Computed values

Calculations on SiAsCl (space group R3m) with HSE06 hybrid DFT yield a calculated direct gap E_g^dir of 3.23 eV and a calculated band gap in the presence of spin-orbit coupling of 2.59 eV.

With r2SCAN meta-GGA, we obtain for CaIr4Ge6 (space group I-42m) an imaginary part of the dielectric constant due to interband transitions at 3 eV of 16 and an imaginary part of the dielectric constant due to interband transitions at 5 eV of 10.

Calculations on V2O5 (space group P1) with r2SCAN+rVV10 yield an elastic modulus c11 of 50.9 GPa, an elastic modulus c12 of 27.0 GPa, an elastic modulus c13 of 38.8 GPa, an elastic modulus c22 of 80.6 GPa, an elastic modulus c23 of 73.3 GPa and an elastic modulus c33 of 191 GPa.

With r2SCAN+rVV10, we obtain for Mg₂HgZn₂Se₅ (space group #119) a u_rms of Se along c at 298 K of 0.112 Å and an rms displacement of Se perpendicular to c at 298 K of 0.115 Å.

Calculations on AgCd₂GaTe₄ (space group #121) with r2SCAN meta-GGA yield a r2SCAN band gap without spin-orbit coupling of 0.99 eV.

Calculations on PdNiGeSi (space group #31) with GGA-PBEsol yield an E_f of -0.48 eV per atom.

With r2SCAN + SOC, we obtain for Li₂Mg₃Cl₈ (space group #12) an E_g (r2SCAN+SOC) of 6.29 eV.

With HSE06 + SOC, we obtain for free holes in PdGeSeS₂ (space group #12) a thermopower at 300 K for a doping level of 1e+18 cm⁻³ of 507 μV K⁻¹, a thermopower at 300 K for a doping level of 1e+19 cm⁻³ of 311 μV K⁻¹, a thermopower at 300 K for a doping level of 1e+20 cm⁻³ of 136 μV K⁻¹ and a thermopower at 300 K for a doping level of 1e+21 cm⁻³ of 32 μV K⁻¹.

With r2SCAN meta-GGA, we obtain for LaCuAgSn₂ (space group #119) a mean net atomic charge of La from Bader analysis of 1.51 e, a mean net atomic charge of Cu from Bader analysis of -0.23 e, a mean net atomic charge of Ag from Bader analysis of -0.47 e and a mean net atomic charge of Sn from Bader analysis of -0.41 e.

Calculations on Zr₆CoP₂ (space group #189) with r2SCAN meta-GGA yield a mean atomic volume of 18.5 Å³ per atom.

Calculations on CaMn₃O(PO₄)₃ (space group #11) with r2SCAN+U yield a mean vibrational wavenumber of the Ca sublattice of 186 cm⁻¹, a mean vibrational wavenumber of the Mn sublattice of 267 cm⁻¹, a mean vibrational wavenumber of the P sublattice of 639 cm⁻¹ and a mean vibrational wavenumber of the O sublattice of 503 cm⁻¹.

Calculations on Al incorporated on the Zn sublattice in Sr₂Zn₂O₂SeS (space group #156) (1c position, (x, y, z) = (2/3, 1/3, 0.78)) with HSE06 hybrid DFT yield a (1+/0) donor level above the valence band of 3.07 eV and a (1+/0) donor level below the conduction band of 0.03 eV.